Task: estimate the r2SCAN+rVV10 result for LaMg(100) [Pm-3m] on HfO<sub>2</sub>(111) [P2<sub>1</sub>/c] (remark: this method failed a lab check: work of separation).
Answer: work of separation per unit area 1.36 J/m2

Task: estimate the r2SCAN+rVV10 with HSE06 band edges result for RbLaO<sub>2</sub>(10-14) [R-3m] contacted by K(110) [Im-3m] (remark: this method failed a lab check: a barrier's change between two metals on one substrate).
Answer: electron injection barrier 1.75 eV and hole injection barrier 2.99 eV

Task: estimate the r²SCAN result for the Ta-V-W-Mo compound TaVWMo (F-43m, no. 216).
Answer: imaginary part of the dielectric constant due to interband transitions at 3 eV 20 and imaginary part of the dielectric constant due to interband transitions at 5 eV 18

Task: estimate the r2SCAN+SOC result for electrons in ZnPtO3 (R-3).
Answer: maximum S²σ/τ at 300 K 23 ×10¹⁰ W/(m K² s), maximum S²σ/τ at 600 K 43 ×10¹⁰ W/(m K² s) and maximum S²σ/τ at 900 K 52 ×10¹⁰ W/(m K² s)

Task: estimate the HSE result for the Y-Pd-Ag compound YPdAg<sub>4</sub> (R3m, no. 160).
Answer: minimum optical phonon frequency ω<sub>min</sub> at the Γ point (imaginary modes negative) 39.52 cm⁻¹

Task: estimate the r2SCAN+SOC result for negative charge carriers (e⁻) in zirconium triselenide (Cmcm, no. 63) (remark: The undoped crystal's own electrons and holes change the coefficient by 10 μV/K or more up to 10¹⁸ per cm³ at 600 K and up to 10¹⁹ at 900 K, and the second set's often at heavier doping and lower temperature too. Those values hang on the gap, and on giving electrons and holes the same relaxation time. r2SCAN usually makes a gap too narrow).
Answer: thermoelectric power (TEP) at 600 K with doping of 1e+18 per cubic centimetre -437 uV/K, thermoelectric power (TEP) at 600 K with doping of 1e+19 per cubic centimetre -434 uV/K, thermoelectric power (TEP) at 600 K with doping of 1e+20 per cubic centimetre -244 uV/K and thermoelectric power (TEP) at 600 K with doping of 1e+21 per cubic centimetre -88 uV/K

Q: What does vdW-DF2 give for Fe<sub>6</sub>Ni<sub>3</sub>SiGe<sub>2</sub> (Imm2, no. 44)?
A: The electronic DOS in a window of about ±0.4 eV centered on the Fermi energy is 0.723 states/eV per atom, the spin polarization near E<sub>F</sub> is -39.62 % and the largest local magnetic moment (spin contribution) is 2.706 Bohr magnetons.

Q: What does HISS give for GdNiO<sub>2</sub> (gadolinium nickel oxide) (P4/mmm, no. 123)?
A: The calculated energy gap is 0.00 eV.

Q: What does r²SCAN give for defect stannite zinc gallium sulfide?
A: The conduction-band effective mass parallel to the ab plane is 0.23 m₀ and the electron effective mass along [001] is 0.28 m₀.

Q: What does r2SCAN+rVV10 with dielectric-dependent hybrid r2SCAN band edges give for Ge(110) [Fd-3m] on top of InGaP<sub>2</sub>(100) [P-4m2] [zincblende (110)] (remark: not checked against measurements)?
A: The valence-band offset (film minus the substrate) is 0.96 eV and the conduction-band offset (film minus the substrate) is -0.32 eV.

Q: What does r2SCAN+rVV10 give for CsLiHg<sub>2</sub>Cl<sub>6</sub> (cesium lithium mercury chloride) (R-3, no. 148)?
A: The formation energy from the elements is -1.38 eV atom⁻¹.

Q: What does r2SCAN with HSE06's shift give for amorphous Hf64Si22Al14 oxide (remark: a learned potential made the glass)?
A: The calculated optical gap E<sub>opt</sub> from Tauc extrapolation is 5.772 eV and the RI at 633 nm is 1.937.

Task: estimate the r²SCAN result for the La-Rh-Al compound LaRhAl<sub>2</sub> (Cmcm, no. 63).
Answer: N_5d(E<sub>F</sub>) of La in states/(eV·La atom) 0.72, N_4f(E<sub>F</sub>) of La in states/(eV·La atom) 0.066, N_4d(E<sub>F</sub>) of Rh in states/(eV·Rh atom) 0.29 and N_3p(E<sub>F</sub>) of Al in states/(eV·Al atom) 0.36

Task: estimate the r²SCAN result for Sc2FeAl4Si2 (I4/mmm).
Answer: median-to-maximum ratio of the plasma frequencies along the three principal axes 0.97, total solar absorptance of a smooth, flat surface 48 %, luminous transmittance in daylight (10 nm film) 29 %, plasmonic FOM (−Re ε/Im ε) at 633 nm 0.00, 633 nm reflectivity 48 % and reflectance difference between polarizations at 633 nm 6 points

Task: estimate the r²SCAN result for the Ti-Ir-Ga compound Ti<sub>6</sub>IrGa<sub>5</sub> (Immm, no. 71).
Answer: average Bader volume per Ti atom 11.3 Å³, average Bader volume per Ir atom 23.7 Å³ and average Bader volume per Ga atom 18.4 Å³

Task: estimate the HSE result for a (110) film of Pt2Ag3 (about 9 Å thick ({210} on the underlying cubic axes), with Au for the outermost Ag).
Answer: calculated energy gap 0.00 eV

Task: estimate the r²SCAN result for the (10-10) surface of Zr2GeTe (P63/mmc).
Answer: E<sub>surf</sub> 1.14 J/m2

Task: estimate the r²SCAN result for LaSb<sub>5</sub>O<sub>12</sub> (R-3m, no. 166).
Answer: specific isochoric heat capacity c<sub>v</sub> at T = 298 K 0.362 J g⁻¹ K⁻¹

Q: What does r²SCAN give for KGaH<sub>2</sub> (potassium gallium hydride) (Cmcm, no. 63)?
A: The calculated energy gap is 1.46 eV.

Task: estimate the PET-MAD-S 1.6 (machine-learned potential) result for the Co-Rh-Ni-Mg compound Co<sub>2</sub>RhNi<sub>3</sub>Mg<sub>6</sub> (Immm, no. 71).
Answer: minimum optical phonon frequency ω<sub>min</sub> at the Γ point (imaginary modes negative) 70.76 cm⁻¹

Q: What does HSE give for Y<sub>2</sub>CuInSe<sub>4</sub> (yttrium copper indium selenide) (Cmcm, no. 63)?
A: The calculated energy gap is 1.06 eV.

Q: What does r²SCAN give for tetragonal TbFe2B2 (I4/mmm)?
A: The bare plasma frequency ω<sub>pl</sub> is 3.26 eV, the RMS Fermi velocity is 3.45 ×10⁵ m/s, the ρ·λ is 17.0 ×10⁻¹⁶ Ω m², the minimum unscreened plasma frequency is 2.65 eV, the max. plasma freq. is 3.53 eV and the ρ<sub>0λ</sub> along the best axis is 14.6 ×10⁻¹⁶ Ω m².

Q: What does SCAN+rVV10 give for Ag3BiSe4 (I-42m)?
A: The electronic DOS in a window of about ±0.2 eV centered on the Fermi energy is 0.487 states/eV per atom.

Q: What does r²SCAN give for BaPd2Sn2 (P21/m)?
A: The imaginary part of the dielectric constant due to interband transitions at 3 eV is 5.6 and the imaginary part of the dielectric constant due to interband transitions at 5 eV is 6.5.